| Compound | Space group | Theory | Cell volume V [Å³] | Number of formula units Z | Volume per atom [Å³] |
|---|---|---|---|---|---|
| CaGaHf | P4/nmm | PET-MAD-S 1.6 (machine-learned potential) | 149.6 | 2 | 24.94 |